DFT results

According to r2SCAN, FePt3 (space group I4/mmm) (remark: metallic, and in good metals electrons carry most of the heat) has a B/G of 3.01, a speed of sound (longitudinal) of 4.40 km/s, a sound velocity v_T (shear mode) of 2.11 km/s, an average acoustic velocity of 2.37 km/s, a Θ_D of 288 K and a minimum lattice thermal conductivity of 0.80 W/(m·K).